We ran r2SCAN on Ca2La2MgO12Ti3 (P1, #1) and found that its shear modulus G is 92.0 GPa, its Young modulus is 231 GPa, its Poisson's ratio (μ) is 0.26, its density ρ is 5.08 g/cm^3, its bulk modulus is 158 GPa and its universal elastic anisotropy index is 0.13.
We ran r2SCAN on Ga2O6Ti7 (C2/m, #12) and found that its shear modulus G is 103 GPa and its Young modulus is 259 GPa.
When CuNiZn2 (P4/mmm, #123) is calculated with r2SCAN, the shear modulus G is 45 GPa and the Young modulus is 122 GPa.
We ran r2SCAN on BaNbTeO6 (P-31c) and found that its shear modulus G is 30.5 GPa, its Young modulus is 81.9 GPa, its Poisson's ratio (μ) is 0.34, its density ρ is 5.20 g/cm^3, its bulk modulus is 73.4 GPa and its universal elastic anisotropy index is 1.9.